r2SCAN run on amorphous Fe78Co12P10 (remark: a learned potential made the glass; some cells are partly ordered) finished: vibrational entropy at 300 K = 3.48 k_B per atom, vibrational zero-point energy = 38.2 meV atom⁻¹
PBEsol+DMFT run on NaTi2O4 (Imm2) finished: electronic specific-heat coefficient γ = 3.241 mJ/(mol K²)
a learned potential, quasi-harmonic to first order, at constant pressure, without any electrons' part, on a structure that the potential relaxed and DFT didn't run on ordered TiGe0.75Si0.25 (P2_1/m, no. 11) finished: constant-pressure heat capacity at 300 K from a machine-learning potential = 45.4 J/(mol K)
r²SCAN+rVV10 run on Rb2UPuSe6 (Fm-3m, no. 225) finished: distance to the convex hull = 101 meV atom⁻¹, cohesive energy = 4.13 eV atom⁻¹, density of states at the Fermi energy = 0.31 per eV per atom, Sommerfeld constant without mass enhancement = 7.4 mJ/(mol K²), mass per unit volume = 5.84 g/cm3, ΔHf (incl. SOC) = -1.396 eV atom⁻¹
PET-OMat, harmonic, at constant volume, on a structure that the potential relaxed and DFT didn't run on CuCoB2O5 (P-1, no. 2) finished: lattice specific heat Cv at 298 K (harmonic phonons, ML potential) = 145.8 J/(mol K)
r2SCAN run on Y3Ag3TeS8 (R-3m, no. 166) finished: vibrational entropy S_vib at T = 50 K = 111 J/(mol K), vibrational entropy S_vib at T = 100 K = 243 J/(mol K), vibrational entropy S_vib at T = 200 K = 444 J/(mol K), vibrational entropy S_vib at T = 298 K = 580 J/(mol K), vibrational entropy S_vib at T = 600 K = 834 J/(mol K), vibrational entropy S_vib at T = 1000 K = 1023 J/(mol K)
PBEsol+DMFT run on Sc6Ru5Ge (Immm, no. 71) finished: electronic specific-heat coefficient γ = 9.58 mJ/(mol K²)
r2SCAN run on ordered CaHf0.5Zr0.5O3 (P2_1/c, no. 14) finished: vibrational entropy S_vib at T = 50 K = 5.5 J/(mol K), vibrational entropy S_vib at T = 100 K = 24.0 J/(mol K), vibrational entropy S_vib at T = 200 K = 67.0 J/(mol K), vibrational entropy S_vib at T = 298 K = 103.5 J/(mol K), vibrational entropy S_vib at T = 600 K = 180.5 J/(mol K), vibrational entropy S_vib at T = 1000 K = 241.5 J/(mol K)
r2SCAN run on CePd2Al (Pnma) finished: cohesive energy = 4.81 eV atom⁻¹, density of states at the Fermi energy = 0.67 per eV per atom, Sommerfeld constant without mass enhancement = 6.28 mJ/(mol K²), mass per unit volume = 8.10 g/cm3; vs experiment: Sommerfeld coefficient = 110 mJ/(mol K²) (YPd2Si type, polycrystal)
PBEsol+DMFT run on Pd6NiBi (P4/mmm, no. 123), uniaxial [001] strain of +1% finished: electronic specific-heat coefficient γ = 28.088 mJ/(mol K²)
r2SCAN run on MgAu3Zn3 (R-3, no. 148) finished: distance to the convex hull = 22 meV atom⁻¹, cohesive energy = 2.65 eV atom⁻¹, density of states at the Fermi energy = 0.25 per eV per atom, Sommerfeld constant without mass enhancement = 4.20 mJ/(mol K²), mass per unit volume = 11.18 g/cm3, ΔHf (incl. SOC) = -0.323 eV atom⁻¹
r2SCAN run on Pt2Au13 (P-1, no. 2) finished: distance to the convex hull = 8 meV atom⁻¹, cohesive energy = 3.72 eV atom⁻¹, density of states at the Fermi energy = 0.28 per eV per atom, Sommerfeld constant without mass enhancement = 9.8 mJ/(mol K²), mass per unit volume = 19 g/cm3, ΔHf (incl. SOC) = 0.009 eV atom⁻¹
PET-OMAD-S (machine-learned potential) run on BiInSe2 (R-3m, no. 166) finished: lowest zone-center optical phonon frequency (negative if imaginary) = 58.77 cm-1, average linear thermal expansion coefficient at 300 K = 18.77 ppm/°C, mean Gruneisen parameter ⟨γ⟩ (300 K) = 1.550, Cp at 300 K = 100.72 J/(mol K), entropy at 298.15 K = 196.64 J/(mol K)
r2SCAN run on CuSn finished: excess volume relative to the pure elements = -4.72 %, formation energy = -10.00 kJ/mol, formation energy relative to competing phases = -3.2 kJ/mol
r2SCAN run on SmRh2Si2 (I4/mmm, no. 139) finished: distance to the convex hull = 0.0 meV atom⁻¹, density of states at the Fermi energy = 0.45 per eV per atom, Sommerfeld constant without mass enhancement = 5.35 mJ/(mol K²), mass per unit volume = 8.24 g/cm3
PBEsol+DMFT run on VZr2SSe5 (Cm, no. 8) finished: electronic specific-heat coefficient γ = 27.549 mJ/(mol K²)
PBEsol+DMFT run on Zr2VCu3 (P4/mmm, no. 123) finished: electronic specific-heat coefficient γ = 26.058 mJ/(mol K²)
r²SCAN+rVV10 run on La6As3PS2 (C2/m, no. 12) finished: distance to the convex hull = 7 meV atom⁻¹, cohesive energy = 5.76 eV atom⁻¹, density of states at the Fermi energy = 0.31 per eV per atom, Sommerfeld constant without mass enhancement = 8.8 mJ/(mol K²), mass per unit volume = 5.75 g/cm3
r2SCAN run on MgNbOsAl (F-43m, no. 216) finished: vibrational entropy S_vib at T = 50 K = 6.4 J/(mol K), vibrational entropy S_vib at T = 100 K = 27.2 J/(mol K), vibrational entropy S_vib at T = 200 K = 70.8 J/(mol K), vibrational entropy S_vib at T = 298 K = 104.4 J/(mol K), vibrational entropy S_vib at T = 600 K = 169.6 J/(mol K), vibrational entropy S_vib at T = 1000 K = 219.6 J/(mol K)
r2SCAN run on Ta3W2Mo4 (P-3m1, no. 164) finished: distance to the convex hull = 33 meV atom⁻¹, cohesive energy = 7.06 eV atom⁻¹, density of states at the Fermi energy = 0.40 per eV per atom, Sommerfeld constant without mass enhancement = 8.46 mJ/(mol K²), mass per unit volume = 14.63 g/cm3, ΔHf (incl. SOC) = -0.138 eV atom⁻¹
r²SCAN+rVV10 run on Rb2UTe4 (I4/mmm) finished: distance to the convex hull = 156 meV atom⁻¹, cohesive energy = 3.43 eV atom⁻¹, density of states at the Fermi energy = 0.24 per eV per atom, Sommerfeld constant without mass enhancement = 3.99 mJ/(mol K²), mass per unit volume = 4.93 g/cm3, ΔHf (incl. SOC) = -0.933 eV atom⁻¹
r2SCAN run on Y3Rh4Sn4 (Immm, no. 71) finished: distance to the convex hull = 147 meV atom⁻¹, cohesive energy = 5.03 eV atom⁻¹, density of states at the Fermi energy = 0.52 per eV per atom, Sommerfeld constant without mass enhancement = 13.4 mJ/(mol K²), mass per unit volume = 8.10 g/cm3, ΔHf (incl. SOC) = -0.740 eV atom⁻¹
r2SCAN run on La6Co13In (I4/mcm, no. 140) finished: distance to the convex hull = 18 meV atom⁻¹, cohesive energy = 4.46 eV atom⁻¹, density of states at the Fermi energy = 0.68 per eV per atom, Sommerfeld constant without mass enhancement = 32.2 mJ/(mol K²), mass per unit volume = 7.46 g/cm3
r²SCAN, quasi-harmonic to first order, at constant pressure, with the electrons' part, if any run on YAgO2 (P21/c) finished: CP (r²SCAN, T = 300 K) = 86.4 J/(mol K)